First-principles data

BaHfSi₃O₉ (space group P6̄c2)
functional: r2SCAN meta-GGA
compression modulus: 112 GPa